Simulation summary

BaBr6O2U in P21 / r2SCAN / density: 4.33 g/cm³ / energy above competing phases: 11 meV/atom / cohesive energy: 4.06 eV/atom
PtRh in I41/amd / PBEsol / density: 17.35 g/cm³ / mean distance to the nearest neighbour: 2.720 Å / lattice constant a: 3.846 Å / lattice constant c: 7.709 Å / mean distance from the Rh site to its 12 nearest neighbours: 2.722 Å
BClN2Sr2 in R-3m / r2SCAN+rVV10 / density: 3.39 g/cm³ / energy above competing phases: -20 meV/atom / cohesive energy: 5.27 eV/atom [lab value: BClN2Sr2 (orthorhombic): density 3.48 g/cm³ (X-ray density)]
PtSnY in Imm2 / r2SCAN / density: 10.11 g/cm³ / energy above competing phases: 85 meV/atom / cohesive energy: 5.45 eV/atom / states at Fermi level: 0.57 per eV per atom